Computed values

Compound  Theory  Remark  Result
Fm-3m Ir(110) on R-3c LaAlO3(10-14)  r2SCAN+rVV10  this method failed a lab check: work of separation  W_sep 1.97 J m⁻²
Pm-3m SrTiO3(110) on Pna21 CdP2(100)  r2SCAN+rVV10  -  W_sep 0.823 J m⁻²; shortest distance across the interface 2.22 Å; interface dipole barrier -0.373 eV